Crystal & Space group & System & Method & Result \\
\hline
rhombohedral K$_{4}$PtAs$_{2}$ & R$\bar{3}$m & at a temperature of 300 K & r2SCAN+rVV10 & cubic anharmonicity of the forces at classical thermal amplitudes as a percentage of the harmonic term 28; four-phonon scattering as a percentage of all scattering of heat-carrying phonons 13; off-diagonal contribution to lattice thermal conductivity in percent 10 \\
beta-MnB$_{4}$O$_{7}$ & - & at a temperature of 600 K & r2SCAN+U & cubic anharmonicity of the forces at classical thermal amplitudes as a percentage of the harmonic term 14; four-phonon scattering as a percentage of all scattering of heat-carrying phonons 6; off-diagonal contribution to lattice thermal conductivity in percent 11 \\
orthorhombic Ba$_{2}$MgZrS$_{5}$ & Cmc2$_{1}$ & at a temperature of 300 K & r2SCAN+rVV10 & cubic anharmonicity of the forces at classical thermal amplitudes as a percentage of the harmonic term 20; four-phonon scattering as a percentage of all scattering of heat-carrying phonons 8; off-diagonal contribution to lattice thermal conductivity in percent 13 \\
CrSbS4 & C2/m & at 300 K & r2SCAN+rVV10 & cubic anharmonicity of the forces at classical thermal amplitudes as a percentage of the harmonic term 16; four-phonon scattering as a percentage of all scattering of heat-carrying phonons 5; off-diagonal contribution to lattice thermal conductivity in percent 0.00 \\
orthorhombic KNaS & Pnma & at a temperature of 300 K & r²SCAN & cubic anharmonicity of the forces at classical thermal amplitudes as a percentage of the harmonic term 24; four-phonon scattering as a percentage of all scattering of heat-carrying phonons 11; off-diagonal contribution to lattice thermal conductivity in percent 12 \\
CsSmMnSe3 & Cmcm & at 600 K & r2SCAN+rVV10 & cubic anharmonicity of the forces at classical thermal amplitudes as a percentage of the harmonic term 30; four-phonon scattering as a percentage of all scattering of heat-carrying phonons 23; off-diagonal contribution to lattice thermal conductivity in percent 14 \\
monoclinic MnBO$_{3}$ & C2/c & at a temperature of 600 K & r2SCAN+U & cubic anharmonicity of the forces at classical thermal amplitudes as a percentage of the harmonic term 19; four-phonon scattering as a percentage of all scattering of heat-carrying phonons 9; off-diagonal contribution to lattice thermal conductivity in percent 8 \\
monoclinic CrP$_{3}$O$_{9}$ & P2$_{1}$/c & at a temperature of 600 K & r2SCAN+U & cubic anharmonicity of the forces at classical thermal amplitudes as a percentage of the harmonic term 18 \\
orthorhombic CsHoCdTe$_{3}$ & Cmcm & at a temperature of 300 K & r2SCAN+rVV10 & cubic anharmonicity of the forces at classical thermal amplitudes as a percentage of the harmonic term 22; four-phonon scattering as a percentage of all scattering of heat-carrying phonons 12; off-diagonal contribution to lattice thermal conductivity in percent 7 \\
orthorhombic TaPt$_{3}$ & Pmmn & at a temperature of 300 K & r²SCAN & cubic anharmonicity of the forces at classical thermal amplitudes as a percentage of the harmonic term 16; four-phonon scattering as a percentage of all scattering of heat-carrying phonons 12; off-diagonal contribution to lattice thermal conductivity in percent 3 \\
triclinic Ni$_{6}$O$_{7}$ & P$\bar{1}$ & at a temperature of 600 K & r2SCAN+U & cubic anharmonicity of the forces at classical thermal amplitudes as a percentage of the harmonic term 23; four-phonon scattering as a percentage of all scattering of heat-carrying phonons 7; off-diagonal contribution to lattice thermal conductivity in percent 18 \\
wurtzite BAs & P6$_{3}$mc & at a temperature of 600 K & r²SCAN & cubic anharmonicity of the forces at classical thermal amplitudes as a percentage of the harmonic term 15; four-phonon scattering as a percentage of all scattering of heat-carrying phonons 44; off-diagonal contribution to lattice thermal conductivity in percent 0.00 \\
rhombohedral Ti$_{2}$FeNiSb$_{2}$ & R3m & at a temperature of 600 K & r²SCAN & cubic anharmonicity of the forces at classical thermal amplitudes as a percentage of the harmonic term 19; four-phonon scattering as a percentage of all scattering of heat-carrying phonons 5; off-diagonal contribution to lattice thermal conductivity in percent 2 \\
alpha-PbO2-type SnO2 & Pbcn & at 600 K & r²SCAN & cubic anharmonicity of the forces at classical thermal amplitudes as a percentage of the harmonic term 18; four-phonon scattering as a percentage of all scattering of heat-carrying phonons 5; off-diagonal contribution to lattice thermal conductivity in percent 3 \\
monoclinic SrP$_{2}$ & P2$_{1}$/c & at a temperature of 300 K & r²SCAN & cubic anharmonicity of the forces at classical thermal amplitudes as a percentage of the harmonic term 21; four-phonon scattering as a percentage of all scattering of heat-carrying phonons 5; off-diagonal contribution to lattice thermal conductivity in percent 11 \\
orthorhombic AgCrHfS$_{4}$ & Imma & at a temperature of 300 K & r²SCAN & cubic anharmonicity of the forces at classical thermal amplitudes as a percentage of the harmonic term 19; four-phonon scattering as a percentage of all scattering of heat-carrying phonons 10; off-diagonal contribution to lattice thermal conductivity in percent 5 \\